According to r2SCAN+D3(BJ), C<sub>6</sub>Br<sub>3</sub>F<sub>3</sub> (C2/c) has a ΔH<sub>f</sub> of -0.46 eV per atom.

At the DFT-r2SCAN level, Hf<sub>3</sub>Co<sub>2</sub>Ni (Cmmm) shows a ΔH<sub>f</sub> of -0.38 eV per atom.

According to r2SCAN+U, CaMo<sub>2</sub>O(PO<sub>4</sub>)<sub>2</sub> (Pnma) has a ΔH<sub>f</sub> of -2.57 eV per atom.

According to r2SCAN+U, CuCmO2 (R-3m) has a ΔH<sub>f</sub> of -2.43 eV per atom.

At the r2SCAN+rVV10 level, CaY<sub>2</sub>Se<sub>4</sub> (P2/m) shows a ΔH<sub>f</sub> of -2.22 eV per atom.

At the mBEEF level, RaN<sub>2</sub> (C2/c) (remark: doubtful: it includes the strain energy of another functional's geometry) shows a ΔH<sub>f</sub> of -0.47 eV per atom.

According to DFT-PBEsol, vanadium mononitride (I4<sub>1</sub>md) has a ΔH<sub>f</sub> of -1.35 eV per atom. Measurements on VN (face centred cubic, Fm-3m) find a formation enthalpy of -218 kJ/mol.

According to SOGGA, TaNb<sub>2</sub>Si<sub>2</sub> (P4/mbm) (remark: doubtful: it includes the strain energy of another functional's geometry) has a ΔH<sub>f</sub> of -0.76 eV per atom.

According to optB88-vdW, HfSnS<sub>4</sub> (P2/m) has a ΔH<sub>f</sub> of -1.24 eV per atom.

At the DFT-PBEsol level, ordered SrTe<sub>0.75</sub>S<sub>0.25</sub> (Pm-3m) shows a ΔH<sub>f</sub> of -1.79 eV per atom.

According to r2SCAN+rVV10, K<sub>2</sub>NaScCl<sub>6</sub> (P2<sub>1</sub>/c) has a ΔH<sub>f</sub> of -2.40 eV per atom.

According to r2SCAN+rVV10, KBiCuBr<sub>6</sub> (C2) has a ΔH<sub>f</sub> of -0.91 eV per atom.